First-principles data

With r2SCAN with HSE06 band edges, we obtain for Zn on In's site in YMgInS4 in Imma a number of singly occupied orbitals in the +1 charge state of 0.00, a number of singly occupied orbitals in the 0 charge state of 1 and a number of singly occupied orbitals in the -1 charge state of 0.00. Calculations on InGaB2P4 in C2 (C2 order) with GGA-PBEsol yield a heat of formation of -0.06 eV atom⁻¹. With r2SCAN meta-GGA, we obtain for InNi3La2Si4 in P-4m2, tetragonal a Vzz(La) of 6.54 ×10²¹ V/m², a ηQ(La) of 0.58, an absolute value of the nuclear quadrupole coupling constant of lanthanum of 32.6 MHz, a max. NQR freq. (La) of 6.74 MHz, a Vzz(In) of -5.89 ×10²¹ V/m² and a ηQ(In) of 0.00. Calculations on FeBON in P4/nmm with r2SCAN meta-GGA yield a volume dependence of the magnetic moment, ∂ln m/∂ln V of 1.78 and a bulk modulus B of 224 GPa. Calculations on Pt2Mg5Sr in Immm, orthorhombic with r2SCAN meta-GGA yield a strontium 4d density of states at the Fermi energy per eV per strontium atom of 0.89 and a platinum 5d density of states at the Fermi energy per eV per platinum atom of 0.18. With r2SCAN shifted to the HSE06 gap, we obtain for CuCaP2O7 in P-1, triclinic an energy at which direct absorption first reaches 1 per micrometre of 4.27 eV, a calculated absorption onset energy minus bandgap of 0.01 eV, an energy at which direct absorption first reaches 10 per micrometre of 4.38 eV, a direct-transition absorption coefficient α(589 nm) of 0.00 per μm and a η_max of an ideal 0.5 μm thick solar cell (direct transitions only) of 0.0 %. Calculations on MnP2O6 in C2/c, monoclinic with HSE06 hybrid DFT yield an electronic dielectric constant of 2.57, an index of refraction (n) of 1.60, an optical birefringence of 0.020, a normal-incidence reflectivity from ε∞ of 0.054 and an electronic polarisability of 9.37 Å³ per formula unit. In experiments on MnP2O6 (amorphous), the refractive index is 1.577 (at 546.06 nm, melt-quenched glass). With r2SCAN meta-GGA, we obtain for Sc5Y in Cm, monoclinic a magnetic polarization J of 0.30 T and an electron spin polarisation at εF of -12 %. Calculations on Mg3Rh4As in I4/mmm with r2SCAN meta-GGA yield a L* of 79, a CIELAB a* of 0.00, a CIELAB b* of 2 and a chroma C* of 2. With r2SCAN meta-GGA, we obtain for the SnZnCu2SeS3(11-1) surface in P1, triclinic (top layer Se, then CuZn, from the bulk band edges) a surface electron affinity of 5.20 eV. With r2SCAN meta-GGA, we obtain for Zn3IrMg2 in R-3m, rhombohedral a Fermi-level density of states g(EF) in the presence of SOC of 0.35 per eV per atom and an E_coh (SOC) of 2.75 eV atom⁻¹. Calculations on ZnIrHfMg in F-43m, cubic with r2SCAN meta-GGA yield a bulk modulus B0 of 145 GPa. Calculations on Ni6GaSi in P4/mmm with r2SCAN meta-GGA yield an unscreened intraband plasma energy of 2.69 eV, a lowest principal unscreened plasma frequency of 2.57 eV, a lowest plasmon energy ħω_pl of 19.08 eV, a −Re(ε)/Im(ε) at a wavelength of 633 nm of 0.51, an αs (opaque sample) of 32 % and a luminous transmittance of a 10 nm thick film of 18 %. Calculations on Al2GaIn2As5 in I-4m2, tetragonal with DFT-LDA yield a CBM effective mass of 0.04 m₀. With HSE06 hybrid DFT, we obtain for PtCo2Ge4 in R-3m an electronic DOS in a window of about ±0.2 eV centered on the Fermi energy of 0.340 states/eV per atom. Calculations on PbBePAs in I212121, orthorhombic with GGA-PBEsol yield a volume per atom of 21.7 A^3/atom.